Computed values

compound	space group	case	functional	remark	result
K2CdF6	Fm-3m	on the lattice of Rb2CdF6	DFT-r2SCAN	doubtful: a missing or small moment may come from starting with too little spin, or none	density of states within about 0.2 eV of the Fermi level 0.979 states/eV per atom
ordered CuGa0.5Al0.5O2	P-3m1	gallium-on-copper antisite defect, in the growth that favours it most	r²SCAN with HSE06 band edges	further charges may be stable	formation energy with Fermi level at valence band top (charge +2) 1.28 eV; formation energy with Fermi level at valence band top (charge +1) 1.95 eV; formation energy with Fermi level at valence band top (charge 0) 3.31 eV